{"formula": "Hg₂PbSeTe₂", "sg": "I4/mmm", "xc": "DFT (r2SCAN)", "volume [Å³ per atom]": 28.8}
{"formula": "IrAg₇ intermetallic", "sg": "Fm3̄m", "case": "+3% biaxial strain in the (001) plane", "xc": "DFT (r2SCAN)", "volume [Å³ per atom]": 16.9}